First-principles data

BaGeF₆ [R3̄m] by PBE0 → unit cell volume (hexagonal axes, Z = 3) 338.6 Å³, volume per atom 14.11 Å³
Nb₃Ir₅ [I4/mmm] by r2SCAN → unit cell volume 244.6 Å³, number of formula units Z 2, volume per atom 15.29 Å³
V₅Ge₃ [I4/mcm] by r²SCAN+D3 → unit cell volume (Z = 4) 433.3 Å³
LaAg₁₂ [I4/mmm] by r2SCAN → volume of the conventional unit cell 499.7 Å³, number of atoms in the cell 26
Al2TeSe4 [I4/m] by PET-MAD-S 1.6 (machine-learned potential) → unit cell volume (Z = 2) 377.4 Å³
ScMg₈ [I4/mmm] by r2SCAN → cell volume V (18 atoms) 409.5 Å³
HfOsSi [Ima2] by r2SCAN → unit cell volume 559.8 Å³, number of formula units Z 12
Cu2Au2Sn [R-3m] by vdW-DF-cx → conventional cell volume (hexagonal axes, Z = 3) 240.2 Å³
AgGaSe₂O₈ [C2/m] by r2SCAN → cell volume V 319.7 Å³, number of atoms in the cell 24, volume per atom 13.32 Å³
vacancy-ordered double perovskite Cs₂TeCl₆ by r2SCAN → conventional cell volume 1182 Å³, number of atoms in the cell 36, volume per atom 32.83 Å³
LaTe₂ [P6₃/mmc] by r²SCAN+D3(BJ) → unit cell volume 226.4 Å³, number of atoms in the cell 6, volume per atom 37.73 Å³
Sc₈TeSe₇ [C2/m] by PET-MAD-S 1.6 (machine-learned potential) → cell volume V 672.1 Å³, number of formula units Z 2
fcc Ti by LDA → cell volume (4 atoms) 64.17 Å³, volume per atom 16.04 Å³
CsKSn₂I₆ [P4/mmm] by SevenNet-l3i5 (machine-learned potential) → conventional cell volume 491.8 Å³, number of formula units Z 1
ordered MgS₀.₈₇₅Se₀.₁₂₅ [P3m1] by PBEsol → unit cell volume 367.2 Å³, number of atoms in the cell 16
W2IrCo [P4/mmm] by BEEF-vdW → volume of the unit cell (Z = 1) 57.11 Å³, volume per atom 14.28 Å³
Ru2B3 [P63/mmc] by WC → unit cell volume (10 atoms) 92.67 Å³
Li₃B₂ [P6̄m2] by r2SCAN → volume of the unit cell (5 atoms) 67.00 Å³, volume per atom 13.40 Å³
Ba4SnPb3S8 [P1] by LDA → cell volume V (16 atoms) 460.1 Å³
Ti₄GaCN₂ [P6₃/mmc] by r2SCAN → cell volume 181.9 Å³, number of atoms in the cell 16, volume per atom 11.37 Å³
InAl5NAs5 [Pmm2] by PBEsol → unit cell volume 254.2 Å³, number of formula units Z 1, volume per atom 21.18 Å³
Pd6In2B [Fm-3m] by r2SCAN → cell volume V 545.0 Å³, number of formula units Z 4, volume per atom 15.14 Å³
Fe₄Ni₅Zn [C2/m] by r2SCAN → unit cell volume 226.0 Å³, number of formula units Z 2
NaAg₂Sn [Fm3̄m] by r2SCAN → cell volume V (16 atoms) 320.5 Å³